Computed values

crystal, symmetry, system, theory, remark, result
amorphous Hf71Al29 oxynitride with 49% N, -, -, r2SCAN+rVV10, a learned potential made the glass; this method failed its lab check; its conductivities tend to be low, diffuson thermal conductivity (Allen-Feldman) at 300 K 0.778 W/m·K; thermal diffusivity coefficient at 300 K 0.319 mm²/s
SrCa2In2As4, P1, P1 order, r²SCAN, doubtful, hole conductivity effective mass (directional harmonic mean) 0.280 m_0
Bi2GaAlO6, P21/c, -, r²SCAN, -, mean net atomic charge of Bi from Bader analysis 1.98 e; mean net atomic charge of Ga from Bader analysis 2.01 e; mean net atomic charge of Al from Bader analysis 2.59 e; mean net atomic charge of O from Bader analysis -1.43 e
ordered Sr0.75Ca1.25As, "C2, No. 5", +3.38% [010]/[001] shear strain, SOGGA, -, frequency of the lowest Γ-point optical mode (negative values denote imaginary frequencies) 36.52 cm-1
Zr2NiZn16, "R3m, No. 160", -, r²SCAN, -, bare Drude plasma energy 3.70 eV; energy of the lowest plasmon mode 13.49 eV; opaque-surface solar absorptance α_sol 42 %; fraction of daylight transmitted by a 10-nm-thick film 23 %; bandwidth of hyperbolic dispersion 0.00 eV; ⟨ε_2^inter⟩ (800–2500 nm) 41
BiGaIr2S6, "P21/m, No. 11", -, r²SCAN, -, E_hull 28 meV/atom; E_coh 4.28 eV/atom; density 7.04 g/cc; ΔH_f (incl. SOC) -0.545 eV/atom
RbSrH2F, P4/mmm, -, WC, -, bulk modulus B 28 GPa
MgInMoO4, "Imma, No. 74", Mo 3d5/2, HSE06, -, E_B measured from E_VBM 227.43 eV
NiRhSn, "P4/nmm, No. 129", -, r²SCAN, -, N(E_F) 0.75 per eV per atom
Y4FeGa12, "Im-3m, No. 229", -, r²SCAN, -, pressure coefficient dω/dp of the highest optical phonon 5.2 cm-1/GPa; mode Grüneisen parameter of the highest-frequency phonon 1.83; minimum mode Grüneisen parameter for frequencies at or above 50 cm-1 1.2; B_0 82 GPa
plutonium(III) oxide (Pu2O3), "P-3m1, No. 164", -, HSE06, doubtful, electronic DOS in a window of about ±0.2 eV centered on the Fermi energy 0.369 states/eV per atom; spin polarisation of the electronic states near the Fermi level 100 %
zinc gallium selenide (ZnGa2Se4), "P-42m, No. 111", vacant Zn site (Va_Zn), HSE06, -, (+/2+) CTL above the VBM 0.64 eV; (+/2+) CTL below the CBM 1.53 eV; (0/+) CTL above the VBM 0.66 eV; (0/+) CTL below the CBM 1.52 eV; (-/0) CTL above the VBM 1.13 eV; (-/0) CTL below the CBM 1.04 eV
Fr2KTlCl6, Fm-3m, -, r2SCAN+rVV10, -, mean net atomic charge of Fr from Bader analysis 0.90 e; mean net atomic charge of K from Bader analysis 0.84 e; mean net atomic charge of Tl from Bader analysis 1.42 e; mean net atomic charge of Cl from Bader analysis -0.68 e
Ti4Ga2AlGe5, "I-4m2, No. 119", -, PBEsol, -, modulus of rigidity 84 GPa; elastic modulus (E) 205 GPa
La2Cu4Zn3Ga, "P-4m2, No. 115", -, r²SCAN, -, ρλ along the worst axis 25.7 ×10⁻¹⁶ Ω m²
Pd5Al, "P4/mmm, No. 123", -, LDA, -, atomic volume 14 Å³/atom
MgInGaTe2S2, "P1, No. 1", -, PBEsol, -, frequency of the lowest Γ-point optical mode (negative values denote imaginary frequencies) 63.79 cm-1; direction-averaged optical dielectric constant 7.634; directionally averaged long-wavelength refractive index 2.763
Sr2Ag5Zn5, Pmmm, -, r²SCAN, -, shortest Ag–Zn distance 2.72 Å; Zn–Zn nearest-neighbor distance 2.73 Å; shortest Sr–Ag distance 3.13 Å
HgSn2As2, "R-3m, No. 166", -, r2SCAN+rVV10, -, ratio of the second-largest to the largest principal plasma energy 1; solar absorptivity of a planar surface 41 %; visible light transmittance of a film 10 nm thick 12 %; negative of the ratio of the real to the imaginary part of the permittivity at 633 nm 0.00; R at 633 nm 50 %; variation of reflectance R with polarisation at 633 nm 1 points
CoGaSe3, "Pnma, No. 62", -, r²SCAN, -, EFG tensor eigenvalue V_zz for Co 2.03 ×10²¹ V/m²; η_Q(Co) 0.67; absolute value of the nuclear quadrupole coupling constant of cobalt 20.7 MHz; frequency of the uppermost Co NQR line 4.22 MHz; EFG tensor eigenvalue V_zz for Ga 0.61 ×10²¹ V/m²; η_Q(Ga) 1
VMnAl, "I4mm, No. 107", -, TM, -, atomic volume 13 Å³/atom
Ba2MgB6O12, R-3, "neutral O vacancy, site 18f at 0.05 0.22 0.41, O-rich", r²SCAN, -, unrelaxed defect formation energy 6.96 eV; net magnetic moment change Δμ 0.0 μ_B
trigonal hafnium molybdate, "P-31c, No. 163", -, r2SCAN+rVV10, -, layer exfoliation energy 31.7 meV/Å^2
Sc5Zn4Ga, P4/mmm, -, r²SCAN, -, Drude plasma energy ħΩ_p 3.69 eV; rms electron group velocity at E_F 3.77 ×10⁵ m/s; ρ·λ 15.1 ×10⁻¹⁶ Ω m²; smallest intraband plasma frequency 3.31 eV; max. plasma freq. 3.87 eV; product of resistivity and electron mean free path along the most favourable axis 13.4 ×10⁻¹⁶ Ω m²